Simulation summary

Compound, Space group, System, Functional, Remark, Result
AlNbN2, "P3m1, no. 156", -, r2SCAN, -, "density of states within about 0.2 eV of the Fermi level 0.442 states/eV per atom; mean Fermi velocity 3.015 10⁵ m/s; Drude plasma energy (mean over directions) 3.178 eV; Drude plasma energy (in the basal plane) 3.167 eV; Drude plasma energy (along c) 3.199 eV; resistivity times mean free path, ρλ (mean over directions) 16.48 10⁻¹⁶ Ω m²"
RuWO4, -, "(100)-oriented film, approximately 10 Å in thickness, {110}-oriented with respect to the parent tetragonal axes", PBE, -, density of states within about 0.2 eV of the Fermi level 0.635 states/eV per atom
yttrium monoselenide, "Fm-3m, no. 225", using the YS cell parameters, PBE, -, "density of states within about 0.2 eV of the Fermi level 0.438 states/eV per atom; mean Fermi velocity 9.348 10⁵ m/s; Drude plasma energy (mean over directions) 7.005 eV; resistivity times mean free path, ρλ (mean over directions) 9.777 10⁻¹⁶ Ω m²"
CuAgIrRu, "P3m1, no. 156", -, optB86b-vdW, -, density of states within about 0.2 eV of the Fermi level 0.778 states/eV per atom; mean Fermi velocity 4.627 10⁵ m/s
Ag4Bi, Ccce, at 1 GPa, PBE, -, density of states within about 0.2 eV of the Fermi level 0.322 states/eV per atom
Ga2Al2Ca, "P-3m1, no. 164", using the CaAl2Si2 cell parameters, PBE, -, density of states within about 0.2 eV of the Fermi level 0.551 states/eV per atom
AlRu3, "Fm-3m, no. 225", -, LDA, -, density of states within about 0.2 eV of the Fermi level 1.299 states/eV per atom; mean Fermi velocity 1.798 10⁵ m/s; largest spin moment on one atom 0.009 μB
CsCl-type PdCa, -, -, rSCAN, -, density of states within about 0.2 eV of the Fermi level 0.369 states/eV per atom
CsCl-type ruthenium monoaluminide, -, -, AM05, -, density of states within about 0.2 eV of the Fermi level 0.778 states/eV per atom; mean Fermi velocity 5.668 10⁵ m/s
GaCBr, -, "sheet, two layers, parallel, Br over Ga", PBE+D3(BJ), doubtful, density of states within about 0.2 eV of the Fermi level 0.136 states/eV per atom
B2 ScRu, Pm-3m, -, r2SCAN, -, density of states within about 0.2 eV of the Fermi level 0.810 states/eV per atom
Al3Ru2, "I4/mmm, no. 139", using the W2Al3 cell parameters, PBE, -, density of states within about 0.2 eV of the Fermi level 0.319 states/eV per atom
copper dialuminide, "P4/mmm, no. 123", -, PBEsol, -, "density of states within about 0.2 eV of the Fermi level 0.293 states/eV per atom; Drude plasma energy (mean over directions) 7.995 eV; Drude plasma energy (in the basal plane) 7.515 eV; Drude plasma energy (along c) 8.879 eV; resistivity times mean free path, ρλ (mean over directions) 9.355 10⁻¹⁶ Ω m²; resistivity times mean free path, ρλ (in the basal plane) 10.33 10⁻¹⁶ Ω m²"
beta-elemental tin (1 0 1) surface, "I41/amd, no. 141", 11.3 Å thick film, PBE, -, density of states within about 0.2 eV of the Fermi level 0.470 states/eV per atom
Ag2Mo, "Immm, no. 71", -, MS2, -, density of states within about 0.2 eV of the Fermi level 0.711 states/eV per atom; mean Fermi velocity 3.764 10⁵ m/s; spin polarisation near the Fermi level 14.43 %; largest spin moment on one atom 0.630 μB
211 MAX phase AlNb2C, -, +1.2% axial strain in the [0001] direction, PBE, -, "density of states within about 0.2 eV of the Fermi level 0.412 states/eV per atom; energy relative to the unstrained cell 1.410 meV/atom; uniaxial stress, positive in tension 2.678 GPa"